Simulation summary

compound; symmetry; system; method; remark; result
Y6PdIn2; P-62m; B_{i}[0] center, calculated in a cell of 27 atoms; r²SCAN; -; density of states within about 0.4 eV of the Fermi level 1.113 states/eV per atom
MoH2F8; C2; -; HSE; -; computed band gap 5.34 eV
TaS2 on 4H-SiC(0001); -; -; r2SCAN with HSE06 band edges; this method failed its lab check; "electron barrier 0.04 eV; hole barrier 3.10 eV"
WRu3Si2; P4/mmm; -; GGA-PBEsol; -; "elastic constant C33 479.8 GPa; elastic constant C44 124.6 GPa; Drude plasma energy (mean over directions) 5.571 eV; Drude plasma energy (in the basal plane) 6.330 eV; Drude plasma energy (along c) 3.600 eV; resistivity times mean free path, ρλ (mean over directions) 11.01 10⁻¹⁶ Ω m²"
Bi2PuO4Te; P4/mmm; -; r²SCAN; -; "sizes of spin moments (with spin-orbit coupling, Pu) 3.62 μB; net spin moment (with spin-orbit coupling) 3.96 μB per formula unit"
AlRuO4; P2_1/c; -; r²SCAN; -; "rms displacement along one axis at 0 K (Al) 0.044 Å; rms displacement along one axis at 0 K (Ru) 0.028 Å; rms displacement along one axis at 0 K (O) 0.050 Å"
Sr2Ag2NiO2Se2; I4/mmm; -; HSE; -; "electronic permittivity 6.23; refractive index 2.50; birefringence 0.172; reflectance below the gap 0.183; electronic polarisability 24.7 Å³ per formula unit"
Tl2SmTbS4; P2/m; -; HSE; 4f levels left out; computed band gap 2.16 eV
film of Pt (100) on YP (100); -; -; r2SCAN+rVV10; -; "work of separation 3.32 J/m²; shortest distance across 2.55 Å; contact potential 1.74 eV"
BaMn(SO4)2; R-3; -; r2SCAN+U and HSE06; -; highest polar longitudinal frequency 1198 cm-1
V6Mo5Pd; Immm; -; r²SCAN; -; "field gradient Vzz (Pd) 1.67 ×10²¹ V/m²; field gradient's asymmetry (Pd) 0.32; quadrupole coupling size (Pd) 26.6 MHz; highest NQR line (Pd) 7.83 MHz"
Tb4FeGa12; Im-3m; -; r²SCAN; -; "plasma frequency 4.03 eV; rms Fermi velocity 6.46 ×10⁵ m/s; resistivity times mean free path 21.0 ×10⁻¹⁶ Ω m²; spin polarisation of current -24 %"
SrAg3Au; I4mm; -; r²SCAN; -; "field gradient Vzz (Sr) 3.54 ×10²¹ V/m²; field gradient's asymmetry (Sr) 0.00; quadrupole coupling size (Sr) 26.1 MHz; highest NQR line (Sr) 4.35 MHz"
Zn(N3)2; C2; -; r²SCAN; -; "elastic constant (C11) 38.5 GPa; elastic constant (C12) 18.4 GPa; elastic constant (C13) 5.7 GPa; elastic constant (C22) 33.0 GPa; elastic constant (C23) 11.8 GPa; elastic constant (C33) 42.7 GPa"
ordered Hg0.5Cd0.5Te; Pmn2_1; -; r2SCAN+SOC; The undoped crystal's own electrons and holes change the coefficient by 10 μV/K or more up to 10¹⁸ per cm³ at 300 K, up to 10¹⁹ at 600 K and up to 10²⁰ at 900 K, and the second set's often at heavier doping and lower temperature too. Those values, of which some even have their sign reversed, hang on the gap, and on giving electrons and holes the same relaxation time. r2SCAN usually makes a gap too narrow. HSE06 gives these bands a gap of 0.45 eV; "undoped conductivity over relaxation time (300 K) 0.087 ×10¹⁸ per Ω m s; undoped conductivity over relaxation time (600 K) 0.56 ×10¹⁸ per Ω m s; undoped conductivity over relaxation time (900 K) 1.3 ×10¹⁸ per Ω m s"
NaSbF4; P2_1/c; -; r2SCAN+rVV10; -; "quadrupole coupling size (Sb) 436 MHz; highest NQR line (Sb) 128 MHz"
Y3RhZn; Fmmm; -; r²SCAN; -; "permittivity at 633 nm (ε1) -4.7; permittivity at 633 nm (ε2) 17"
Na5CuSb2; R-3m; -; GW (G₀W₀@PBE); -; computed smallest direct gap 1.458 eV
perovskite NaSbO3; -; -; r²SCAN; -; bulk modulus 150 GPa
corundum (Al2O3); -; (N_{O} + Ca_{Al}) complex; HSE; the host may rearrange around Ca_Al–N_O(+2); binding energy (positive if they attract) (Ca_Al(0) + N_O(+2) → Ca_Al–N_O(+2)) 3.09 eV
CsKAg2ZrS4; P2; -; PET-OMat-S (machine-learned potential); -; volume 29.2 Å³ per atom
SrZnAl; Cmce; -; r²SCAN; -; "interband ε2 (3 eV) 11; interband ε2 (5 eV) 4.1"
film of NbAs (001) on Cu2HgGeS4 (001); -; -; r2SCAN+rVV10; -; shortest distance across 2.24 Å
CaSc3Ni8; R3m; -; r²SCAN; -; "field gradient Vzz (Ca) -0.13 ×10²¹ V/m²; field gradient's asymmetry (Ca) 0.00; quadrupole coupling size (Ca) 0.126 MHz; highest NQR line (Ca) 0.027 MHz"
NbOICl2; C2; -; r2SCAN+rVV10; -; "mean Bader charge (Nb) 2.46 e; mean Bader charge (O) -1.08 e; mean Bader charge (I) -0.28 e; mean Bader charge (Cl) -0.55 e"
TiNb4Sn; Cmmm; -; r²SCAN; -; computed band gap 0.00 eV
MgMnSc4S8; R3m; -; r²SCAN; -; "Neel temperature 17 K; mean field temperature 26 K; Curie Weiss temperature -35 K; magnon bandwidth 3.2 meV; fastest magnon speed 2.9 km/s; slowest magnon speed 1.1 km/s"
double perovskite Sr2DySbO6; -; -; r²SCAN; -; "mean on site force constant (Sr) 105 N/m; mean on site force constant (Dy) 278 N/m; mean on site force constant (Sb) 592 N/m; mean on site force constant (O) 186 N/m"
K2CdSnCl6; R3; -; r2SCAN+rVV10; -; "electron density of states mass 1.0 m_e; effective density of conduction states at 300 K 2.6e+19 per cm³; distance to the next conduction band 1.50 eV; hole mass 1.1 m_e; hole density of states mass 3.3 m_e; effective density of valence states at 300 K 1.5e+20 per cm³"
ZrW2MoSe5S3; Pm; -; LDA; -; computed band gap 0.00 eV
InAl3SbAs3; P3m1; +3% biaxial strain parallel to (10-10); GGA-PBEsol; -; lowest optical phonon at the zone centre (negative if imaginary) 39.31 cm⁻¹
Hf2NiCu3Al2; P3m1; -; SCAN; -; density of states within about 0.4 eV of the Fermi level 0.397 states/eV per atom